DFT results

[r2SCAN] orthorhombic O6 Re2 Ru1 (101) [Pbcn, #60]: surface energy γ = 1.75 J/m^2
[r2SCAN] tetragonal In2 Si1 Te1 (110) [I-42d, #122]: surface energy γ = 0.53 J/m^2